Simulation summary

Eu2BN2Cl (space group R-3m, rhombohedral) / HSE06 / calculated band-gap energy: 1.7 eV
cubic Rb2KFeF6(100) surface, half a plane of Rb termination above F / r2SCAN+U / magnetic moment within the atomic spheres of the uppermost Fe atoms: 4.06 Bohr magnetons
Li2ZnSnSe4 (space group Pc) / r²SCAN / ΔHf: -1.0 eV/atom
PrRhC2 (space group Amm2, orthorhombic) / r2SCAN + SOC (remark: The undoped crystal's own electrons and holes change the coefficient by 10 μV/K or more up to 10²¹ per cm³ at 300 K, up to 10²¹ at 600 K and up to 10²¹ at 900 K, and the second set's often at heavier doping and lower temperature too. Those values, of which some even have their sign reversed, hang on the overlap, and on giving electrons and holes the same relaxation time. r2SCAN can close a real gap) / S (undoped, 300 K): -7 μV K⁻¹ / S (undoped, 600 K): -14 μV K⁻¹ / S (undoped, 900 K): -18 μV K⁻¹